Computed values

Task: estimate the r2SCAN result for Ti2VNi2Al5 (P4/mbm).
Answer: formation energy from the elements -0.46 eV per atom

Q: What does r2SCAN give for Y8Zn (No. 139)?
A: The formation energy from the elements is 0.07 eV per atom.

Q: What does r2SCAN give for HfIr6Zn5 (No. 65)?
A: The formation energy from the elements is -0.41 eV per atom.

Task: estimate the PBEsol result for ZrAg3 (No. 221).
Answer: formation energy from the elements 0.18 eV per atom

Q: What does HSE06 give for MgLi5 (No. 189)?
A: The formation energy from the elements is -0.02 eV per atom.

Task: estimate the r2SCAN result for Rb3CaCu2F9 (No. 164).
Answer: formation energy from the elements -2.79 eV per atom

Task: estimate the HSE06 result for LiCd2InTe4 (Pmn21).
Answer: formation energy from the elements -0.68 eV per atom

Q: What does r2SCAN give for LiCa2RhH5 (No. 123)?
A: The formation energy from the elements is -0.61 eV per atom.

Task: estimate the r2SCAN result for Nb3O7F (Cmmm).
Answer: formation energy from the elements -2.95 eV per atom

Task: estimate the r2SCAN result for Ba3CuPtO6 (C2/c).
Answer: formation energy from the elements -2.03 eV per atom

Q: What does r2SCAN give for Zr3Pd4Zn4 (Immm)?
A: The formation energy from the elements is -0.53 eV per atom.

Q: What does r²SCAN+U give for BaSm2CuO5 (No. 62)?
A: The formation energy from the elements is -3.00 eV per atom.